{"compound": "HfS₆Ti₂", "space_group": "#162", "system": "at the lattice parameters of HfNb₂S₆", "method": "rVV10", "softest optical mode frequency at q = 0 (negative if unstable) [cm^-1]": 50.69}
{"compound": "BiGaO₆Te", "space_group": "#149", "system": "holes", "method": "HSE06+SOC", "peak relaxation-time-normalized power factor at 600 K with S at least 100 μV K⁻¹ in absolute value [×10¹⁰ W/(m K² s)]": 21}